Simulation summary

Cs2Pd2PtSe4 (space group Fmmm) by r²SCAN+D3(BJ) → cell volume V 1022 Å³, number of formula units Z 4, volume per atom 28.38 Å³
ScZr4Te2Se6 (space group C2/m) by r2SCAN → unit-cell volume 669.2 Å³, number of formula units Z 2
Ruddlesden–Popper Ba3Zr2O7 by r²SCAN+rVV10 → conventional cell volume 382.3 Å³, number of atoms in the cell 24
CsCdAs (space group P4/nmm) by r2SCAN → unit cell volume 192.0 Å³, number of formula units Z 2
Li3MnN2 (space group Cmcm) by r2SCAN → unit cell volume (24 atoms) 255.1 Å³, volume per atom 10.63 Å³
rock salt InN (space group Fm-3m) by PET-MAD-S 1.6 (machine-learned potential) → unit cell volume (8 atoms) 100.7 Å³
SrAgAs (space group P63/mmc) by r2SCAN → unit cell volume (Z = 2) 149.5 Å³
CsRbCa2H6 (space group Fm-3m) by HSEsol → unit cell volume (40 atoms) 736.8 Å³
SrMgAgZn (space group R3m) by PBEsol → volume of the unit cell (hexagonal axes, Z = 3) 300.9 Å³
Zn2InSb2 (space group P-3m1) by r²SCAN+rVV10 → cell volume 122.5 Å³, number of atoms in the cell 5
Ti2ZnAl (space group P4/mmm) by r2SCAN → unit cell volume 63.28 Å³, number of atoms in the cell 4
MgYTeSe (space group Cm) by HSE06 → unit cell volume 198.5 Å³, number of formula units Z 2
Li4Si (space group P-3m1) by r2SCAN → unit-cell volume 95.45 Å³, number of formula units Z 1
B11 TiAg (space group P4/nmm) by EAM (force field) → volume of the conventional unit cell (4 atoms) 70.80 Å³
Sn3SSe2 (space group C2/m) by PBEsol → unit cell volume 610.2 Å³, number of formula units Z 4
GaSbO3 (space group Pnma) by HSE06+D3 → unit cell volume (20 atoms) 239.8 Å³
Rh4CuNiAl6 (space group C2/m) by HISS → cell volume 308.2 Å³, number of atoms in the cell 24
PtCu (space group Amm2) by LDA → unit cell volume 54.82 Å³, number of atoms in the cell 4
Heusler TiRu2Al by PBEsol → conventional cell volume 218.8 Å³, number of formula units Z 4, volume per atom 13.68 Å³
τ-MnAl (space group P4/mmm) by PBE → cell volume (Z = 1) 26.42 Å³
SrMgO2 (space group P4/nmm) by optB88-vdW → unit cell volume 110.5 Å³, number of formula units Z 2
YAgAl (space group P-6m2) by PET-OMAD-S (machine-learned potential) → volume of the conventional unit cell (Z = 2) 125.9 Å³
GeF2 (space group Fm-3m) by rev-vdW-DF2 → volume of the conventional unit cell (Z = 4) 166.1 Å³
SrIrCd2 (space group Cm) by MACE-MPA-0 (machine-learned potential) → volume of the conventional unit cell (Z = 2) 209.2 Å³